First-principles data

[r2SCAN meta-GGA] Hg4OF6 (space group P63mc) (remark: without LO-TO splitting): ω_max(Γ) = 507 cm⁻¹
[r2SCAN+rVV10] triclinic C₂₈H₄₀Cl₄N₂Nb (space group #1): effective electron mass at 4° to the a direction = 11 m0